Computed values

Within r2SCAN+SOC, Pt2Ge2TeS (P2_1) is found to have a cell volume V of 228.7 Å³ and a number of formula units Z of 2.
TiNiCuAl (P-3m1) was studied in SevenNet-0 (machine-learned potential), where its cell volume V equals 110.2 Å³ and its number of formula units Z equals 2.
Within LDA, MnFeSb (P-62m) is found to have a cell volume V (9 atoms) of 132.3 Å³.
Within r2SCAN+rVV10, La5Ge2Te2 (Cmce) is found to have a cell volume V (36 atoms) of 1114 Å³ and a volume per atom of 30.94 Å³.
NbSi2C3 (I-4m2) was studied in r²SCAN, where its cell volume V (Z = 2) equals 139.9 Å³.
MgAu2Sn (Fm-3m) was studied in r²SCAN, where its cell volume V (16 atoms) equals 310.0 Å³.
RhPd8Pb (P4/m) was studied in GGA-PBE, where its cell volume V (Z = 1) equals 159.3 Å³.
Within OFR2, PtAuAgIn (P4_2/mmc) is found to have a cell volume V of 136.9 Å³ and a number of atoms in the cell of 8.
Within LDA, Xe (Fm-3m) is found to have a cell volume V (4 atoms) of 200.3 Å³.
Tl4OBrF (P2_1/m) was studied in r2SCAN+rVV10, where its cell volume V equals 376.6 Å³ and its number of formula units Z equals 2.
Sr2Ag (I4/mmm) was studied in r2SCAN+rVV10, where its cell volume V (6 atoms) equals 221.5 Å³.
Within r2SCAN+rVV10, C18H13Cl2N3OS (P-1) is found to have a cell volume V (76 atoms) of 795.0 Å³.
Within HSE12s, YIn2Al (P4/mmm) is found to have a cell volume V (4 atoms) of 91.34 Å³.
Within GGA-PBEsol, Co2Ge (Pnma) is found to have a cell volume V of 133.0 Å³ and a number of atoms in the cell of 12.
Lu3O4Cl (Cmcm) was studied in r²SCAN, where its cell volume V (Z = 4) equals 514.9 Å³.
Within LDA, TaNbVN3 (P3m1) is found to have a cell volume V of 58.53 Å³ and a number of formula units Z of 1.